Calculated properties

Crystal, System, Functional, Remark, "Standard deviation of the thermodynamic transition level ε(+2/+1) with respect to the VBM, over sites [eV]", "Standard deviation of the thermodynamic transition level ε(+1/0) with respect to the VBM, over sites [eV]"
a-SiO₂, Co in an interstitial position (Coᵢ), HSE06, this method failed its lab check; a learned potential made the glass; HSE06 spreads holes too much in silica, 0.25, 0.62